Fr₂LiMnO₄ [Cmc2₁] | r2SCAN+U | electron band mass: 4.10 m_e
t-hafnium(IV) oxide, uniaxial ε_[110] = +1.6%, ε_⊥ = 0 | DFT (r2SCAN) | electron band mass: 0.79 m_e
Pb5Bi17O23(PO4)5 [Cm] | DFT (r2SCAN) | electron band mass: 0.54 m_e
CeI₃O₉ [P2₁/c] | DFT (r2SCAN) | electron band mass: 11.00 m_e
ordered AgGaSe₀.₅S₁.₅ [C2] | DFT (r2SCAN) | electron band mass: 0.17 m_e
fergusonite yttrium orthoniobate [C2/c], [100], [010] shear strain component = +2.25% | DFT (PBEsol) (remark: doubtful) | electron band mass: 1.33 m_e
Rb2KCdBr5 [I4/mcm] | r2SCAN+rVV10 | electron band mass: 0.47 m_e
As₂S₂Se [R3m], -1% equibiaxial strain in (0001) | HSE06+D3 | electron band mass: 0.20 m_e
La₂OSe₂ [Ibam] | DFT (r2SCAN) | electron band mass: 0.45 m_e
ordered In₀.₅Al₀.₅S [C2] | optB88-vdW | electron band mass: 0.54 m_e
elemental silicon clathrate IV | DFT (r2SCAN) | electron band mass: 0.49 m_e; vs measured: Si (phase not stated): electron mass 0.19 m_e (lowest value of the anisotropic mass)
ordered CuCNSe₀.₅S₀.₅ [Pm], 3:3 superlattice | revTPSS | electron band mass: 0.48 m_e
BaO₆PtTe [P312] | DFT (r2SCAN) | electron band mass: 1.90 m_e
B4N3P [Cm] | r2SCAN-L | electron band mass: 0.38 m_e
C₈H₁₀N₁₄O₄ [P1̄], -1% equibiaxial strain in (001) | r2SCAN+D3(BJ) (remark: doubtful) | electron band mass: 4.90 m_e
CaK₂O₆Se₂ [R3̄m] | DFT (r2SCAN) | electron band mass: 2.30 m_e
Ga₂Se₂Te [Cc] | r2SCAN+rVV10 | electron band mass: 0.31 m_e
LiPS₄Tl₂ [Fddd] | r2SCAN+rVV10 | electron band mass: 0.83 m_e
CuScSe₂ [I4̄2d] | SG4 | electron band mass: 1.01 m_e
sulfur(VI) oxide (SO₃) [P4̄2₁c], under an applied pressure of 1 GPa | N12 | electron band mass: 0.90 m_e
Ag₂Se₄TiTl₂ [C222] | r2SCAN+rVV10 | electron band mass: 1.70 m_e
Rb3NaAu2Sb2 [Pm], on the lattice of K3NaAu2Sb2 | v2-sregTM | electron band mass: 0.32 m_e
ordered In₀.₄Ga₀.₄Al₀.₂P [Imm2] | DFT (PBEsol) | electron band mass: 0.11 m_e
Cl₃NSr₂ [C2/m] | r2SCAN+rVV10 | electron band mass: 11.00 m_e